| crystal | space group | case | method | remark | result |
|---|---|---|---|---|---|
| Zn2NCl | Pna21 | (210) surface | r²SCAN | - | specific surface energy 0.76 J/m^2 |
| InCdSbTe | R3m | - | r²SCAN | - | lowest zone-center optical phonon frequency (negative if imaginary) 31.14 1/cm |
| ordered Mg$_{0.2}$Cd$_{0.6}$Hg$_{0.2}$Se$_{0.2}$Te$_{0.8}$ | Cm | - | r²SCAN | - | ΔE$_{f}$ -0.61 eV/atom |
| AlNi$_{2}$P | P2$_{1}$/c | - | r²SCAN | - | magnetization M 0.00 μB per atom |
| SnZn$_{2}$Mg$_{3}$ | P4/mmm | - | GGA-PBEsol | without LO-TO splitting | highest phonon wavenumber at q = 0 (without LO–TO splitting) 230 1/cm |
| Rb6MgS4 | P63mc | at 300 K | r2SCAN+rVV10 | - | phonon frequency below which 50% of the heat is carried 25 1/cm; phonon frequency below which 90% of the heat is carried 49 1/cm |
| CuSc$_{2}$P$_{4}$O$_{14}$ | P2$_{1}$/c | - | r²SCAN | - | electron effective mass m$_{e}$* along the a direction 15 m0; m$_{e}$* along b 24 m0 |
| Nb4Pt | Fmmm | (100) surface, 5.2 Å film | WC | doubtful | electronic density of states near the Fermi level (within about 0.2 eV) 0.990 states/eV per atom |
| Ga$_{2}$Zn$_{2}$Ce | I4/mmm | - | r²SCAN | - | calculated band-gap energy 0.00 eV |
| Sc$_{4}$S$_{3}$O$_{3}$ | C2 | at the lattice parameters of Ti$_{4}$S$_{3}$O$_{3}$ | r²SCAN | without LO-TO splitting | highest phonon wavenumber at q = 0 (without LO–TO splitting) 710 1/cm |
| MnTe$_{2}$ (manganese ditelluride) | Fd$\bar{3}$m | - | PBEsol+DMFT | - | largest long-lived d-shell local moment in the paramagnetic state 3.279 μB; largest instantaneous d-shell magnetic moment 3.482 μB |
| PtGa$_{2}$–Cd$_{2}$SeTe(110) interface | - | - | r²SCAN | - | interfacial energy γ 0.880 J/m^2 |
| PuMgCsSe$_{3}$ | Cmcm | - | r2SCAN+rVV10 | - | energy above the ground-state hull 13 meV/atom; cohesive energy of the solid 4.10 eV/atom; density 5.50 g/cm3; ΔH$_{f}$ (incl. SOC) -1.680 eV/atom |
| MgSnSe$_{2}$ | Pmc2$_{1}$ | - | GGA-PBEsol | - | average electron effective mass 0.54 m0 |
| PaYS$_{4}$ | C2/m | temp. 300 K | r2SCAN+rVV10 | - | cubic anharmonicity of the forces at classical thermal amplitudes as a percentage of the harmonic term 18; four-phonon percentage of the total scattering rate of heat-carrying phonons 13; coherence contribution to lattice thermal conductivity in percent 1 |
| hexagonal Fe₄ErB | P6/mmm | - | r²SCAN | - | reflectance at 450 nm 54 %; reflectance at 550 nm 57 %; reflectance at 633 nm 59 %; reflectance at 650 nm 59 % |